Calculated properties

Within r2SCAN0, Cd2Pb2SSe3 (#156) is found to have a calculated smallest direct gap of 2.855 eV.

cubic potassium hexabromotellurate was studied in GW (G0W0@r2SCAN), where its calculated smallest direct gap equals 3.772 eV.

Within PBEsol, the (010) surface of YMoN3 (P21/m) (7.3 Å film) is found to have a calculated smallest direct gap of 1.230 eV.

Lu3TaO7 (#20) was studied in DD-PBE0, where its calculated smallest direct gap equals 5.747 eV.